Computed values

InScGe2O7 [C2], using the YScGe2O7 cell parameters; revTPSS; hole effective mass (harmonic mean over directions): 1.377 mₑ
Au3GaAlSb5 [R3m]; AM05 (remark: doubtful: it includes the strain energy of another functional's geometry); ΔE_f: 0.08 eV per atom
BaTeO3 [P21/m]; r²SCAN (remark: has imaginary modes); wavenumber of the most imaginary phonon mode: -37 cm⁻¹; phonon cut-off frequency ν_max: 763 cm⁻¹; highest LO phonon frequency at Γ: 763 cm⁻¹
RaTi(BO3)2 [R-3m]; r²SCAN; conduction-band effective mass: 2.20 mₑ
CsIrNbO6 [Imma]; r²SCAN; ΔE_hull: 19 meV atom⁻¹; atomization energy per atom: 5.32 eV per atom; density ρ: 6.14 g/cm³; energy of formation including the spin-orbit interaction: -1.855 eV per atom
LaAgSi [P-6m2]; r²SCAN; shortest Ag–Si distance: 2.54 Å; shortest La–Ag distance: 3.32 Å
BaAg2PdF6 [C2/m], O_F center, Wyckoff 8j, (x, y, z) = (0.08, 0.26, 0.37), defect E_f minimized over growth conditions; r2SCAN with HSE06 band edges; defect formation energy at mid-gap: 1.19 eV
ZnNiCr4O8 [Cm]; r2SCAN+U; B_0: 198 GPa
K2PuCl5 [Pnma]; r2SCAN+rVV10; second-order elastic constant C44: 19.4 GPa; second-order elastic constant C55: 10.4 GPa; second-order elastic constant C66: 14.8 GPa
Ba2CdBr6 [P2_1/c]; r2SCAN+rVV10 shifted to the HSE06 gap; long-wavelength index of refraction: 1.90; high-frequency dielectric constant: 3.60; refractive index at 589 nm: 1.94; birefringence Δn at long wavelengths: 0.021; birefringence at 589 nm: 0.022; Abbe no.: 30
orthorhombic dibarium silicate, conduction electrons; r2SCAN with spin–orbit coupling; S at carrier concentration 1e+18 cm⁻³ and T = 300 K: -453 uV/K; S at carrier concentration 1e+19 cm⁻³ and T = 300 K: -259 uV/K; S at carrier concentration 1e+20 cm⁻³ and T = 300 K: -96 uV/K; S at carrier concentration 1e+21 cm⁻³ and T = 300 K: -50 uV/K
Ga3AlAs3Sb [R3m]; PET-OMat-S+D3(BJ) (machine-learned potential); C44: 31.13 GPa; VRH Poisson's ratio: 0.259; calculated Vickers hardness (empirical relation): 5.347 GPa; polycrystalline longitudinal elastic wave velocity v_l: 4.683 km/s; polycrystalline transverse sound velocity: 2.670 km/s; Debye temperature from elastic wave velocities: 304.8 K
LaCu2Sb2 [P4/nmm]; r2SCAN+rVV10; ΔE_f: -0.58 eV per atom
V5Cr4Fe [P4/mmm]; r²SCAN; T_C: 1430 K; MFA critical temperature T_c: 2160 K; paramagnetic Curie temperature θ_p: -3770 K; spin-wave bandwidth: 795 meV
NbPtSi(001) surface [Pnma], slab thickness = 11.0 Å; HSE06; work function φ: 4.52 eV
Ga7AlN5As3 [P3m1], ε_biax = -4.5% in the (0001) plane, all other strains zero; SevenNet-0 (machine-learned potential); strain energy: 30.64 meV atom⁻¹; average in-plane stress (σ_xx + σ_yy)/2 (tensile > 0): -7.467 GPa
C18H14N4O6Zn [P-1]; r2SCAN+rVV10; hole effective mass at 2° from the c axis: 5.3 mₑ
Si2SeS3 [P2_1]; MACE-MPA-0+D3(BJ) (machine-learned potential); B_0: 17 GPa
CsNiScS3 [P2_1/m]; r2SCAN+rVV10; Bader partial charge averaged over Cs sites: 0.81 e; Bader partial charge averaged over Ni sites: 0.63 e; Bader partial charge averaged over Sc sites: 1.86 e; Bader partial charge averaged over S sites: -1.10 e
HfZrSi2 [Amm2]; r²SCAN; N(E_F) including spin-orbit coupling: 0.22 per eV per atom; cohesive energy including spin-orbit coupling: 6.14 eV per atom
FeSb2O6(100) surface [P4_2/mnm], slab thickness = 9.4 Å; r²SCAN; mean NN distance: 1.965 Å; film thickness (nucleus to nucleus): 8.961 Å; closest atom–atom distance: 1.891 Å
MgRuP [P-62m]; r²SCAN; Ru quadrupolar coupling constant C_Q (absolute value): 98.7 MHz; highest Ru NQR frequency: 28.6 MHz
ScPtGe3As9 [Pm]; r2SCAN+rVV10; ΔE_f: -0.27 eV per atom
Ti6CBi [R-3m]; r²SCAN; rigidity modulus: 75.7 GPa; Young's modulus: 190 GPa; lateral contraction ratio ν: 0.25; density ρ: 6.28 g/cm³; hydrostatic bulk modulus: 128 GPa; universal anisotropy index A^U: 0.06
W3NiB3(113) surface [Cmcm], without spin polarization; r²SCAN; surface energy: 2.99 J/m²
V6IrSi [P-4m2]; r²SCAN; B_0: 230 GPa
YPdPtSi2 [P4/nmm]; r²SCAN; Y 4d PDOS at E_F (states/eV/Y atom): 0.64; Pd 4d PDOS at E_F (states/eV/Pd atom): 0.34; Pt 5d PDOS at E_F (states/eV/Pt atom): 0.17; Si 3p PDOS at E_F (states/eV/Si atom): 0.35
Ag3SbTe3(02-21) surface [R3c]; r2SCAN+rVV10 (remark: perhaps lowered by a distortion); surface energy: 0.35 J/m²
Pt2CdZn [P4/mmm], conduction electrons; r2SCAN with spin–orbit coupling (remark: The undoped crystal's own electrons and holes change the coefficient by 10 μV/K or more up to 10²¹ per cm³ at 300 K, up to 10²¹ at 600 K and up to 10²¹ at 900 K, and the second set's often at heavier doping and lower temperature too. Those values hang on the overlap, and on giving electrons and holes the same relaxation time); S at carrier concentration 1e+18 cm⁻³ and T = 600 K: 0 uV/K; S at carrier concentration 1e+19 cm⁻³ and T = 600 K: 0 uV/K; S at carrier concentration 1e+20 cm⁻³ and T = 600 K: 0 uV/K; S at carrier concentration 1e+21 cm⁻³ and T = 600 K: 0 uV/K
LiNbO3 (LN) [Amm2]; r²SCAN; electron effective mass along a: 0.38 mₑ; electron effective mass m_e* along the b direction: 0.38 mₑ
BiNb4Se8 [Imm2]; r²SCAN; V_zz at the Bi nucleus: -9.34 ×10²¹ V/m²; asymmetry parameter η of the Bi EFG tensor: 0.81; Bi quadrupolar coupling constant C_Q (absolute value): 95.3 MHz; highest Bi NQR frequency: 15.0 MHz
NaCu(SO4)2 [C2/m]; r²SCAN; Cu 3d orbital occupancy per atom: 8.9; occupied Cu 3d band center relative to the valence band maximum: -3.46 eV; S 3p orbital occupancy per atom: 1.2; occupied S 3p band center relative to the valence band maximum: -6.20 eV; O 2p orbital occupancy per atom: 4.9; occupied O 2p band center relative to the valence band maximum: -3.05 eV